Simulation summary

Calculations on LiGeBO3 [P-1] with r2SCAN yield a net moment per formula unit of 0.00 μB. With r2SCAN, we obtain for RuFeAl2 [Fm-3m] a net moment per formula unit of 1.4 μB. Calculations on Zn30PtTe24S5 [C2] with HSEsol yield a net moment per formula unit of 0.00 μB. Calculations on CoFe3 [P4/mmm] with PBEsol yield a net moment per formula unit of 9.09 μB. Calculations on Rb2K4Mg3Si3Te6Se6 [Cmm2] with r2SCAN+rVV10 yield a net moment per formula unit of 0.00 μB. Calculations on Mn3Pt [Pm-3m] with rMS-RPBEl yield a net moment per formula unit of 3.25 μB. Calculations on LiLa2FeO6 [R-3] with AM05 (remark: not the ground state) yield a net moment per formula unit of 3.0 μB. Calculations on Mn6AuAlC2 [P4/mmm] with PBEsol (remark: another spin order may be lower) yield a net moment per formula unit of 10.41 μB. Calculations on Ni27ZnSi26 [Pm-3m] with r2SCAN yield a net moment per formula unit of 0.00 μB. With HISS, we obtain for NpRh3 [R-3m] (remark: another spin order may be lower) a net moment per formula unit of 3.16 μB. With rev-vdW-DF2, we obtain for Hf2VS2Se4 [Cm] (remark: another spin order may be lower) a net moment per formula unit of 1.14 μB. With HSE06, we obtain for Ga2SbP [I-42d] a net moment per formula unit of 0.00 μB. Calculations on Sc3VO4Br4 [Fmm2] with HISS (remark: another spin order may be lower) yield a net moment per formula unit of 2.00 μB. With PBE+U, we obtain for Na2CaNiF7 [Ima2] (remark: another spin order may be lower) a net moment per formula unit of 3.00 μB. With r2SCAN+rVV10, we obtain for CoAlGe [P4/nmm] (remark: other calculations of this phase find no net moment) a net moment per formula unit of 0.56 μB. With r2SCAN+rVV10, we obtain for Mg2WSe4 [Pmc21] a net moment per formula unit of 0.00 μB.